Calculations on Cl3Na2Tl (Immm, orthorhombic) with MACE-MPA-0 (machine-learned potential) yield a volume of the unit cell (12 atoms) of 334.9 Å³.

With DFT (r2SCAN), we obtain for GeN2Zr3 (P6_3/mmc, hexagonal) a volume of the unit cell (12 atoms) of 174.0 Å³.

Calculations on F6ScTl (R-3, rhombohedral) with r2SCAN+rVV10 yield a volume of the unit cell (hexagonal axes, 24 atoms) of 342.6 Å³.

Calculations on Cu8Ga3Ti5 (P4/mmm, tetragonal) with DFT (r2SCAN) yield a volume of the unit cell (Z = 1) of 218.9 Å³.

Calculations on Al2InMn (P4_2/mnm, tetragonal) with DFT (r2SCAN) yield a volume of the unit cell (Z = 4) of 293.0 Å³ and a volume per atom of 18.31 Å³.

Calculations on In3P2Sb (P3m1, trigonal) with DFT (PBEsol) yield a volume of the unit cell of 169.8 Å³, a number of formula units Z of 1 and a volume per atom of 28.30 Å³.

With DFT (LDA), we obtain for C2TaW (P4/mmm, tetragonal) a volume of the unit cell of 41.91 Å³ and a number of formula units Z of 1.

Calculations on Si6Ti2W (C222, orthorhombic) with DFT (PBEsol) yield a volume of the unit cell of 244.6 Å³ and a number of atoms in the cell of 18.

Calculations on La2O5Zr (Pnma, orthorhombic) with r2SCAN+rVV10 yield a volume of the unit cell (32 atoms) of 523.2 Å³.

Calculations on As5B2In3 (Imm2, orthorhombic) with MS0 yield a volume of the unit cell (20 atoms) of 431.9 Å³ and a volume per atom of 21.59 Å³.

With DFT (r2SCAN), we obtain for Fe3S2Sn2 (R-3m, rhombohedral) a volume of the unit cell (hexagonal axes) of 357.2 Å³ and a number of formula units Z of 3.

Calculations on O5TaV (Pmc2_1, orthorhombic) with DFT (PBEsol) yield a volume of the unit cell (14 atoms) of 217.4 Å³ and a volume per atom of 15.53 Å³.

Calculations on In3NAsSb (Cm) with DFT (r2SCAN) yield a volume of the unit cell (12 atoms) of 309.9 Å³ and a volume per atom of 25.83 Å³.

Calculations on cubic spinel Ga2O4Zn with DFT (PBE) yield a volume of the unit cell of 603.1 Å³ and a number of formula units Z of 8.

With DFT (PBEsol), we obtain for Cd2HgSTe2 (Imm2, orthorhombic) a volume of the unit cell of 371.2 Å³ and a number of atoms in the cell of 12.

With MACE-MPA-0 (machine-learned potential), we obtain for body-centered cubic W a volume of the unit cell of 32.00 Å³ and a number of atoms in the cell of 2.

With DFT (PBEsol), we obtain for CrSi (P213) a volume of the unit cell (Z = 4) of 94.54 Å³ and a volume per atom of 11.82 Å³.

Calculations on Al4As3Bi3In2 (P3m1, trigonal) with DFT (PBEsol) yield a volume of the unit cell of 347.5 Å³ and a number of atoms in the cell of 12.

Calculations on RhRu7 (Cmm2, orthorhombic) with DFT (r2SCAN) yield a volume of the unit cell (16 atoms) of 216.2 Å³.

With DFT (r2SCAN), we obtain for KNO2 (Amm2) a volume of the unit cell of 124.7 Å³ and a number of formula units Z of 2.

Calculations on BiO3Ru (R3m, rhombohedral) with DFT (PBE) yield a volume of the unit cell (hexagonal axes, Z = 3) of 200.4 Å³.

Calculations on AgAlGa2La (I-4m2, tetragonal) with DFT (PBEsol) yield a volume of the unit cell of 198.7 Å³, a number of formula units Z of 2 and a volume per atom of 19.87 Å³.

With r2SCAN+rVV10, we obtain for AuCu2Ir (R3m, rhombohedral) a volume of the unit cell (hexagonal axes) of 164.6 Å³ and a number of formula units Z of 3.

With DFT (r2SCAN), we obtain for C3CsSi (P-3m1, trigonal) a volume of the unit cell (Z = 2) of 190.2 Å³.

With DFT (PBE), we obtain for LiNa5S6 (Amm2, orthorhombic) a volume of the unit cell (Z = 2) of 527.5 Å³.

With MS-PBEl, we obtain for BaZnSi (P63/mmc) a volume of the unit cell (6 atoms) of 163.2 Å³ and a volume per atom of 27.20 Å³.

Calculations on low-temperature argyrodite Cu8GeS6 with HSEsol yield a volume of the unit cell (Z = 2) of 478.2 Å³.

Calculations on Pb4SSe3 (C2/m, monoclinic) with DFT (r2SCAN) yield a volume of the unit cell of 459.9 Å³, a number of formula units Z of 2 and a volume per atom of 28.75 Å³.

With DFT (PBEsol), we obtain for Zr3O (R32) a volume of the unit cell (hexagonal axes, Z = 12) of 837.1 Å³.

With r2SCAN+U, we obtain for Fe4O12Pa3Rb (Amm2, orthorhombic) a volume of the unit cell of 588.0 Å³ and a number of atoms in the cell of 40.

With r2SCAN+U, we obtain for Li3Co3Cr2O8 (F222) a volume of the unit cell of 571.5 Å³, a number of atoms in the cell of 64 and a volume per atom of 8.930 Å³.

With MACE-MPA-0 (machine-learned potential), we obtain for TiV3B4 (Cm) a volume of the unit cell (16 atoms) of 151.7 Å³.